TiMnCo4Pb2 [P4/nmm, No. 129] by GGA-PBEsol => lowest zone-centre optic mode frequency (negative when imaginary) 55.91 cm^-1
MoPt4 [I4/m] by HSE12 => lowest zone-centre optic mode frequency (negative when imaginary) 114.2 cm^-1
Lu2C3N6 [R32, No. 155], +0.75% (10-10) biaxial strain by r²SCAN => lowest zone-centre optic mode frequency (negative when imaginary) 76.22 cm^-1, mean clamped-ion dielectric constant 3.660, long-wavelength refractive index n_∞ averaged over polarisation directions 1.913
K5H4F [R-3m, No. 166] by HSE06 => lowest zone-centre optic mode frequency (negative when imaginary) 49.77 cm^-1
PtCo3Ni [R3m, No. 160] by GGA-PBEsol => lowest zone-centre optic mode frequency (negative when imaginary) 71.07 cm^-1
TaPtIn [F-43m] by GGA-PBEsol => lowest zone-centre optic mode frequency (negative when imaginary) 152.3 cm^-1, linear birefringence (e-ray index minus o-ray index) 0.000
Pb2CoSbO6 [Fm-3m] by PET-OMat-S (machine-learned potential) => lowest zone-centre optic mode frequency (negative when imaginary) -143.8 cm^-1
NbWB [Cmcm, No. 63] by HSE06 => lowest zone-centre optic mode frequency (negative when imaginary) 150.7 cm^-1
POBr [P4/nmm, No. 129] by SevenNet-0+D3(BJ) (machine-learned potential) => lowest zone-centre optic mode frequency (negative when imaginary) -281.4 cm^-1
LaAlCl6 [Fm-3m, No. 225] by r²SCAN => lowest zone-centre optic mode frequency (negative when imaginary) -45.97 cm^-1
MgPd5 [Cmmm, No. 65], under 3 GPa pressure by GGA-PBEsol => lowest zone-centre optic mode frequency (negative when imaginary) 130.1 cm^-1
AuCuAl2O4 [P-6m2, No. 187], under 4 GPa pressure by HSE06 => lowest zone-centre optic mode frequency (negative when imaginary) 67.76 cm^-1
ZrNbRu [I4mm, No. 107], constrained to the TaNbRu lattice by HSE06 => lowest zone-centre optic mode frequency (negative when imaginary) 179.1 cm^-1
CsRbLi2Hg2S4 [Cmm2, No. 35] by GGA-PBEsol => lowest zone-centre optic mode frequency (negative when imaginary) 30.39 cm^-1, mean clamped-ion dielectric constant 4.626, long-wavelength refractive index n_∞ averaged over polarisation directions 2.151
WPdCu [Cmcm, No. 63] by r²SCAN => lowest zone-centre optic mode frequency (negative when imaginary) 71.78 cm^-1
BaZrWO6 [P312, No. 149] by GGA-PBEsol => lowest zone-centre optic mode frequency (negative when imaginary) 43.95 cm^-1, mean clamped-ion dielectric constant 4.157, long-wavelength refractive index n_∞ averaged over polarisation directions 2.039, linear birefringence (e-ray index minus o-ray index) -0.278